Computed values

CuAg5 (P4/mmm), (103) surface / r²SCAN / surface energy per unit area: 0.98 J m-2
trigonal V2MoO6 (#162), +1.2% biaxial strain in the (0001) plane / r²SCAN / magnetic moment per atom: 0.44 μB/atom
tetragonal HgZnSe2 (#122), hole carriers / r2SCAN + SOC (remark: The undoped crystal's own electrons and holes change the coefficient by 10 μV/K or more up to 10¹⁸ per cm³ at 600 K and up to 10¹⁹ at 900 K, and the second set's often at heavier doping and lower temperature too. Those values, of which some even have their sign reversed, hang on the gap, and on giving electrons and holes the same relaxation time. r2SCAN usually makes a gap too narrow. HSE06 gives these bands a gap of 0.92 eV) / peak τ-scaled power factor σS²/τ at room temperature under the constraint abs(S) ≥ 100 μV K⁻¹: 6.1 ×10¹⁰ W/(m K² s) / peak τ-scaled power factor σS²/τ at 600 K under the constraint abs(S) ≥ 100 μV K⁻¹: 27 ×10¹⁰ W/(m K² s)
rhombohedral chromium tribromide / r2SCAN+D3 (remark: D3 may have made this false) / formation energy: -1.09 eV per atom [experimental value: formation enthalpy -432.6 kJ/mol, or -1.121 eV/atom (298.15 K)]
YCo5P2 (Immm) / r²SCAN / shear elastic modulus: 103 GPa / Young's modulus (Y): 257 GPa / Poisson coefficient: 0.25 / crystallographic density D_x: 7.40 g/cm³ / inverse volume compressibility: 170 GPa / A^U: 0.64
orthorhombic YIr2Al5 (#71) / r²SCAN / DOS(E_F) (with SOC): 0.42 per eV per atom / E_coh (SOC): 5.16 eV per atom
Tl2PbCl6 (P-3m1) / PBEsol / formation energy: -0.86 eV per atom
monoclinic Cd3Hg3Se2S4 (#8) / PBEsol / bulk elastic modulus: 57 GPa
hexagonal La5Pb3Se (#193) / r²SCAN / unscreened plasma frequency: 1.19 eV / square root of the mean-square Fermi velocity: 1.99 ×10⁵ m/s / resistivity–mean free path product (ρλ): 73.9 ×10⁻¹⁶ Ω m² / ω_p,min: 1.00 eV / max. plasma freq.: 1.51 eV / ρ × λ (best axis): 48.8 ×10⁻¹⁶ Ω m²
rhombohedral PtNiPb2O6 (#146), vanadium atom occupying a lead lattice site (site 2 of 2), 1 in 6 / PBEsol+DMFT (remark: not the ground state) / max. long-lived d moment (PM state): 1.875 μB / largest instantaneous d-electron local moment: 1.917 μB
monoclinic C2H4N2O2 (#14), at 1.5 GPa / HSE06+D3 / effective mass of electrons: 1.17 m_e
tetragonal Ga2SiTe (#122) / HSE06 / theoretical minimum direct energy gap: 1.59 eV / theoretical electronic band gap E_g with SOC included: 1.27 eV / crystallographic density D_x: 4.71 g/cm³ / energy relative to competing phases: 28 meV per atom
monoclinic zirconia, F_i-N_O / HSE06 (remark: N_O–F_i can rearrange into a lower defect; shallow levels aren't counted) / lowest stable charge state q_min: -2 e
orthorhombic ErSCl (#59), free carriers (electrons) / HSE06 / Seebeck coefficient at 900 K and a carrier concentration of 1e+18 cm⁻³: -758 μV/K / Seebeck coefficient at 900 K and a carrier concentration of 1e+19 cm⁻³: -560 μV/K / Seebeck coefficient at 900 K and a carrier concentration of 1e+20 cm⁻³: -363 μV/K / Seebeck coefficient at 900 K and a carrier concentration of 1e+21 cm⁻³: -178 μV/K
cubic Sr3LaP3 (#198), (110) surface plane, P termination above Sr2P, from the bulk band edges / HSE06 / conduction band minimum below the vacuum level: 2.00 eV
rhombohedral Al7Bi3As2Sb2 (#160) / MS-PBEl / theoretical bandgap: 0.20 eV